DFT results

At the HSE06 level, CuC₂O₂N₂H₁₀Cl₂ (space group P1̄, No. 2) shows a theoretical band gap E_g of 3.46 eV.